First-principles data

[r²SCAN with spin–orbit coupling] TlCuZrS3 in Cmcm, electrons (remark: The undoped crystal's own electrons and holes change the coefficient by 10 μV/K or more up to 10¹⁹ per cm³ at 900 K, and the second set's often at heavier doping and lower temperature too. Those values hang on the gap, and on giving electrons and holes the same relaxation time. r2SCAN usually makes a gap too narrow): S (300 K, doping 1e+18 cm⁻³) = -572 uV/K, S (300 K, doping 1e+19 cm⁻³) = -377 uV/K, S (300 K, doping 1e+20 cm⁻³) = -206 uV/K, S (300 K, doping 1e+21 cm⁻³) = -62 uV/K
[HSE06 with spin–orbit coupling] potassium lead beryllium fluoride K2PbBe2F8 in R-3m, #166, hole carriers: S (300 K, doping 1e+18 cm⁻³) = 783 uV/K, S (300 K, doping 1e+19 cm⁻³) = 584 uV/K, S (300 K, doping 1e+20 cm⁻³) = 386 uV/K, S (300 K, doping 1e+21 cm⁻³) = 184 uV/K
[HSE06 with spin–orbit coupling] Cu2ZnSiSeS3 in Cm, #8, conduction electrons: S (300 K, doping 1e+18 cm⁻³) = -302 uV/K, S (300 K, doping 1e+19 cm⁻³) = -128 uV/K, S (300 K, doping 1e+20 cm⁻³) = -40 uV/K
[HSE06 with spin–orbit coupling] La3SbO7 in Cmcm, #63, hole carriers: S (300 K, doping 1e+18 cm⁻³) = 605 uV/K, S (300 K, doping 1e+19 cm⁻³) = 407 uV/K, S (300 K, doping 1e+20 cm⁻³) = 216 uV/K, S (300 K, doping 1e+21 cm⁻³) = 74 uV/K
[r²SCAN with spin–orbit coupling] ordered PtCd0.5Zn0.5 in P4/mmm, #123, hole carriers (remark: The undoped crystal's own electrons and holes change the coefficient by 10 μV/K or more up to 10²¹ per cm³ at 300 K, up to 10²¹ at 600 K and up to 10²¹ at 900 K, and the second set's often at heavier doping and lower temperature too. Those values hang on the overlap, and on giving electrons and holes the same relaxation time): S (300 K, doping 1e+18 cm⁻³) = 0 uV/K, S (300 K, doping 1e+19 cm⁻³) = 0 uV/K, S (300 K, doping 1e+20 cm⁻³) = 0 uV/K, S (300 K, doping 1e+21 cm⁻³) = 0 uV/K
[HSE06 with spin–orbit coupling] lithium strontium tantalum oxide LiSr3TaO6 in R-3c, #167, hole carriers: S (300 K, doping 1e+18 cm⁻³) = 720 uV/K, S (300 K, doping 1e+19 cm⁻³) = 522 uV/K, S (300 K, doping 1e+20 cm⁻³) = 325 uV/K, S (300 K, doping 1e+21 cm⁻³) = 141 uV/K
[r²SCAN with spin–orbit coupling] zirconium tungstate in P-3m1, #164, conduction electrons: S (300 K, doping 1e+18 cm⁻³) = -515 uV/K, S (300 K, doping 1e+19 cm⁻³) = -320 uV/K, S (300 K, doping 1e+20 cm⁻³) = -150 uV/K, S (300 K, doping 1e+21 cm⁻³) = -60 uV/K
[r²SCAN with spin–orbit coupling] calcium bismuth oxide CaBi2O4 in C2/m, #12, hole carriers: S (300 K, doping 1e+18 cm⁻³) = 716 uV/K, S (300 K, doping 1e+19 cm⁻³) = 518 uV/K, S (300 K, doping 1e+20 cm⁻³) = 321 uV/K, S (300 K, doping 1e+21 cm⁻³) = 140 uV/K
[r²SCAN with spin–orbit coupling] gold(I) chloride in I41/amd, #141, conduction electrons: S (300 K, doping 1e+18 cm⁻³) = -271 uV/K, S (300 K, doping 1e+19 cm⁻³) = -106 uV/K, S (300 K, doping 1e+20 cm⁻³) = -24 uV/K
[HSE06 with spin–orbit coupling] BaYAgTeSe2 in Cmcm, #63, conduction electrons: S (300 K, doping 1e+18 cm⁻³) = -469 uV/K, S (300 K, doping 1e+19 cm⁻³) = -274 uV/K, S (300 K, doping 1e+20 cm⁻³) = -104 uV/K, S (300 K, doping 1e+21 cm⁻³) = -25 uV/K
[HSE06 with spin–orbit coupling] X2-LSO in C2/c, #15, conduction electrons: S (300 K, doping 1e+18 cm⁻³) = -393 uV/K, S (300 K, doping 1e+19 cm⁻³) = -203 uV/K, S (300 K, doping 1e+20 cm⁻³) = -63 uV/K
[r²SCAN with spin–orbit coupling] thallium praseodymium telluride TlPrTe2 in R-3m, #166, hole carriers (remark: The undoped crystal's own electrons and holes change the coefficient by 10 μV/K or more up to 10¹⁸ per cm³ at 900 K, and the second set's often at heavier doping and lower temperature too. Those values hang on the gap, and on giving electrons and holes the same relaxation time. r2SCAN usually makes a gap too narrow. In the DFT code and without spin-orbit coupling, HSE06 gives these bands a gap of 0.95 eV): S (300 K, doping 1e+18 cm⁻³) = 290 uV/K, S (300 K, doping 1e+19 cm⁻³) = 119 uV/K, S (300 K, doping 1e+20 cm⁻³) = 36 uV/K
[r²SCAN with spin–orbit coupling] ordered Hf0.875Zr0.125O2 in P1, #1, conduction electrons: S (300 K, doping 1e+18 cm⁻³) = -663 uV/K, S (300 K, doping 1e+19 cm⁻³) = -465 uV/K, S (300 K, doping 1e+20 cm⁻³) = -274 uV/K, S (300 K, doping 1e+21 cm⁻³) = -107 uV/K
[r²SCAN with spin–orbit coupling] GeSiS3 in P21/c, electrons: S (300 K, doping 1e+18 cm⁻³) = -430 uV/K, S (300 K, doping 1e+19 cm⁻³) = -238 uV/K, S (300 K, doping 1e+20 cm⁻³) = -85 uV/K
[HSE06 with spin–orbit coupling] ordered BaTe0.2Se0.8 in Immm, #71, hole carriers: S (300 K, doping 1e+18 cm⁻³) = 482 uV/K, S (300 K, doping 1e+19 cm⁻³) = 292 uV/K, S (300 K, doping 1e+20 cm⁻³) = 146 uV/K, S (300 K, doping 1e+21 cm⁻³) = 55 uV/K
[HSE06 with spin–orbit coupling] MgHgSeS in R3m, #160, conduction electrons: S (300 K, doping 1e+18 cm⁻³) = -232 uV/K, S (300 K, doping 1e+19 cm⁻³) = -82 uV/K, S (300 K, doping 1e+20 cm⁻³) = -23 uV/K